DFT results

Within r2SCAN, AgTl2GaF6 (P-3m1) (remark: without LO-TO splitting) is found to have a highest Γ-point phonon frequency of 506 cm⁻¹.